First-principles data

[r2SCAN+rVV10] amorphous Ge–Te–Se (26 at.% Ge, 24 at.% Te and 50 at.% Se) (remark: a learned potential made the glass): electronic dielectric constant = 8.20, static dielectric constant = 11.6
[r2SCAN] BaPt4Al6 in P-6m2, hexagonal: states at Fermi level with spin-orbit coupling = 0.35 per eV per atom
[HSE06] Cu2ReBr6 in Pnn2, orthorhombic: theoretical band gap = 2.13 eV
[r2SCAN] CeIrH6 in R-3m, rhombohedral: mean Bader charge (Ce) = 2.00 e, mean Bader charge (Ir) = 0.01 e, mean Bader charge (H) = -0.33 e
[r2SCAN+rVV10] TlSn2Br5 in I4/mcm, tetragonal: hole mass (in the ab plane) = 1.7 m_e, hole mass (along c) = 1.5 m_e
[r2SCAN] MgV2Ru3 in P4/mmm: absorption of a small sphere in water (400 to 700 nm) = 6.8 μm²/μm³, absorption of a small sphere in water (700 to 1350 nm) = 2.3 μm²/μm³
[HSE06] SrNbVO6 in P3, trigonal, (11-20) facet, outermost layer O, subsurface O and O, from the bulk band edges: surface ionization energy = 8.77 eV
[HSE06] Bi2MgF12 in P-1, triclinic: theoretical least direct gap = 4.59 eV, theoretical band gap with spin-orbit coupling = 4.63 eV, theoretical least direct gap with spin-orbit coupling = 4.63 eV
[r2SCAN+rVV10] NaTlNpCl5 in C2/c, monoclinic: electron density of states mass = 15 m_e, effective density of conduction states at 300 K = 1.5e+21 per cm³, distance to the next conduction band of its spin = 0.00 eV, distance to the conduction bottom of the other spin = 0.66 eV, hole mass = 13 m_e, hole density of states mass = 6.7 m_e
[r2SCAN] Tb4CoCd in F-43m, cubic: plasma energy = 1.9 eV, root mean square Fermi speed = 0.23 ×10⁶ m/s, states of both spins at Fermi level = 0.66 per eV per atom, electron phonon coupling lambda = 0.50, transport electron phonon coupling = 0.51, phonon energy below which half of the transport coupling lies = 8.8 meV
[r2SCAN+U] 2H-barium manganite in P63/mmc, hexagonal: electron mass (in the ab plane) = 2.2 m_e, electron mass (along c) = 1.1 m_e
[r2SCAN+rVV10] Bi0.208Sb1.792S3 in Pnma, random alloy: volume = 24.8 Å³ per atom
[r2SCAN] CoGa4 in Im-3m, cubic: net moment = 0.21 μB per atom
[r2SCAN] Er3CoSi3 in C2/m, monoclinic, (001) facet, outermost layer ErSi, subsurface ErSi: work function = 3.08 eV
[r2SCAN] Zr4RuRh3 in I4/mmm, tetragonal: volume = 17.6 Å³ per atom
[r2SCAN+rVV10 with HSE06 band edges] monolayer Bi2Se3 in contact with Ru (0001) (remark: this method failed a lab check: a barrier's change between two contacts, against spectra): hole barrier = 1.765 eV
[r2SCAN] Mg8Ni2Pt in C2/m, monoclinic: elastic constant (C46) = 1.4 GPa
[r2SCAN] CaRhO3 in Cmcm, orthorhombic: states at the Fermi level = 0.30 per eV per atom
[r2SCAN+rVV10] C14H14CoN8O2 in P21/c, monoclinic: electron mass (along b) = 4.2 m_e, electron mass (at 3° from c) = 5.8 m_e, electron mass (at 3° from the normal to the bc plane) = 8.3 m_e
[r2SCAN] Mg2NiPdGe2 in Ibam: field gradient Vzz (Mg) = -1.06 ×10²¹ V/m², field gradient's asymmetry (Mg) = 0.05, quadrupole coupling size (Mg) = 5.11 MHz, highest NQR line (Mg) = 1.53 MHz, field gradient Vzz (Ni) = 1.00 ×10²¹ V/m², field gradient's asymmetry (Ni) = 0.50
[HSE06] Ba3SrCa2Te6 in C2/m, (512) surface, ending in Ba2SrCaTe4 (out of Ba3SrCa2Te6) over Ba3SrCa2Te6, from the bulk band edges: surface electron affinity = 2.53 eV
[r2SCAN] MgNi2Ga in P4/mmm: field gradient Vzz (Mg) = 0.25 ×10²¹ V/m², field gradient's asymmetry (Mg) = 0.00, quadrupole coupling size (Mg) = 1.22 MHz, highest NQR line (Mg) = 0.365 MHz, field gradient Vzz (Ni) = -0.88 ×10²¹ V/m², field gradient's asymmetry (Ni) = 0.00
[HISS] B2 PdAl in Pm-3m, cubic, ε_biax = +2.4% in the (001) plane (remark: doubtful: the k-mesh, or the interpolation on it, may be too coarse): lowest optical phonon at the zone centre (negative if imaginary) = 217.4 cm⁻¹
[r2SCAN] ScRhSn in P63/mmc, hexagonal: interband ε2 (3 eV) = 12, interband ε2 (5 eV) = 8.9